r²SCAN predicts that the (100) surface plane of Cr1 Ga1 O6 Ta1 (P4$_{2}$nm) (outermost layer 3 O, subsurface GaCrTa) has a computed gap at face of 0.00 eV.

PBEsol predicts that Al4 In2 P3 Sb3 (P3m1) has a formation energy of -0.20 eV/atom.

r2SCAN+U predicts that uvarovite (Ca$_{3}$Cr$_{2}$Si$_{3}$O$_{12}$) has a mean electron effective mass of 29.00 m_e.

HSE06 gives the (001) surface plane of Al1 K1 S2 (C2/c) (7.6 Å thick film) a surface electron affinity of 2.18 eV.

r2SCAN+rVV10 gives C$_{10}$H$_{12}$IN$_{3}$O$_{6}$S (P2$_{1}$/m) an electrons per atom (filled shells, C 2p) of 2.5, a band centre from the valence band top (filled shells, C 2p) of -5.40 eV, an electrons per atom (filled shells, H 1s) of 0.5, a band centre from the valence band top (filled shells, H 1s) of -7.05 eV, an electrons per atom (filled shells, O 2p) of 4.8 and a band centre from the valence band top (filled shells, O 2p) of -3.45 eV.

r²SCAN predicts that Zn3SeS2 (Cc) has a strongest Raman line of 179 cm-1, a strongest Raman line percent of area of 42, a strongest Raman line efficiency of 38 ×10⁻⁹ per cm per sr, a total Raman efficiency of 92 ×10⁻⁹ per cm per sr and a mean electronic permittivity of 5.76.

PBEsol+DMFT at 600 K with a fixed double counting, paramagnetic gives Ni2 V4 Y3 (Fddd) (double counting: fixed, bands: pbesol, kelvin: 600) a paramagnet's gap by DMFT of 0.0 eV, a mass enhancement by DMFT of 1.60, an electronic heat capacity coefficient γ by DMFT, per formula unit of 40.5 mJ/(mol K²), a paramagnet's largest lasting local moment along one axis by DMFT of 0.93 μB and a largest instantaneous local moment along one axis by DMFT of 2.24 μB.

r²SCAN predicts that Co5 Pt1 (P4/mmm) has a unscreened plasma energy of free electrons of 6.83 eV, a least unscreened plasma energy over polarisations of 6.05 eV, a plasmonic quality −ε1/ε2 at 633 nm of 0.41, a sunlight absorbed by an opaque piece of 29 %, a daylight through a 10 nm film of 19 % and a width of hyperbolic range of 0.00 eV.

r2SCAN with HSE06 band edges predicts that a substitutional silicon impurity at the nitrogen site (SiN) in Ba3 N8 O6 P6 (P$\bar{3}$) (on the 6g position, fractional coordinates 0.02, 0.33, 0.4) has a transition level above valence band (+2/+1) of 1.23 eV, a transition level below conduction band (+2/+1) of 4.79 eV, a transition level above valence band (+1/0) of 2.14 eV, a transition level below conduction band (+1/0) of 3.88 eV, a transition level above valence band (0/-1) of 3.12 eV and a transition level below conduction band (0/-1) of 2.90 eV.

HSE06 gives the fluorine–strontium complex (FO–SrLa) in A-type La$_{2}$O$_{3}$ a transition level above valence band (+1/0) of 0.38 eV, a transition level below conduction band (+1/0) of 4.93 eV, a transition level above valence band (0/-2) of 5.15 eV and a transition level below conduction band (0/-2) of 0.16 eV.

HSE06 gives Ca1 Co4 Fe4 O24 Sr7 (R3m) a sizes of the largest moments within atomic spheres (Fe) of 3.49 μB, a sizes of the largest moments within atomic spheres (Co) of 2.77 μB and a sizes of the largest moments within atomic spheres (O) of 0.14 μB.

PBEsol predicts that CuAgZnSiSTe3 (P1) (-1.6% biaxial strain in the (001) plane) has a lowest optical phonon at the zone centre (negative if imaginary) of 39.96 cm⁻¹.

r2SCAN + spin-orbit coupling predicts that mobile electrons in C8 N8 Ni2 W1 (I4/mcm) (remark: The undoped crystal's own electrons and holes change the coefficient by 10 μV/K or more up to 10¹⁸ per cm³ at 900 K, and the second set's often at heavier doping and lower temperature too. Those values hang on the gap, and on giving electrons and holes the same relaxation time. r2SCAN usually makes a gap too narrow) has a Seebeck coefficient at 300 K (doping 1e+18 per cm³) of -595 μV/K, a Seebeck coefficient at 300 K (doping 1e+19 per cm³) of -398 μV/K and a Seebeck coefficient at 300 K (doping 1e+20 per cm³) of -207 μV/K.

r²SCAN gives Hf1 Pd2 Zn1 (Fm$\bar{3}$m) a permittivity at 633 nm (ε1) of -2.8 and a permittivity at 633 nm (ε2) of 4.5.

r²SCAN predicts that Bi2 Eu1 S4 (Pnma) (remark: may be too low, without LO-TO splitting) has a highest phonon frequency of 293 cm-1.

r2SCAN+rVV10 gives Ba1 Bi2 In3 (C2/m) a shear modulus of 13.6 GPa, a Young's modulus of 35.7 GPa, a Poisson ratio of 0.31, a density of 7.72 g/cm³, a hydrostatic bulk modulus of 31.8 GPa and a universal anisotropy index of 1.2.